According to DFT-HSE06, Ba2BiTaO6 in C2/m has a min. Ta–1NN distance of 1.993 Å and a longest Ta–neighbour distance in the first coordination sphere of 1.994 Å.